| formula | symmetry | functional | remark | result |
|---|---|---|---|---|
| CePt$_2$Rh | P4/mmm, No. 123 | r²SCAN | - | cell volume (Z = 1) 69.16 Å³ |
| CoSi$_2$V | P4/nmm, No. 129 | PET-OMat-S (machine-learned potential) | - | unit cell volume (Z = 2) 98.95 Å³ |
| CsVWO6 | C2 | r²SCAN | - | unit cell volume (Z = 8) 1056 Å³ |
| BaNb$_2$O$_6$Sr | Fm$\bar{3}$m, No. 225 | r²SCAN | - | unit cell volume 539.2 Å³; number of formula units Z 4 |
| CoCuMoRh | F$\bar{4}$3m, No. 216 | MACE-MPA-0 (machine-learned potential) | not the ground state | conventional cell volume (16 atoms) 211.5 Å³ |
| Cl$_4$CuGa | I$\bar{4}$, No. 82 | GGA-PBEsol | - | cell volume (12 atoms) 302.1 Å³ |
| AlMo$_2$O$_8$Tl | P$\bar{3}$m1, No. 164 | mBEEF | - | unit-cell volume (12 atoms) 204.9 Å³ |
| GeHfO$_8$Pb$_2$ | Imm2, No. 44 | GGA-PBEsol | - | unit cell volume (Z = 2) 299.0 Å³ |